compound & space group & theory & result \\
\hline
Ag₃Co₂Cu₄In & Amm2 & DFT (r2SCAN) & volume 14.2 Å³ per atom \\
BaClN₃ & P2₁/m & hybrid DFT (HSE06) & calculated least direct gap 5.55 eV; calculated band gap with spin-orbit coupling 5.35 eV \\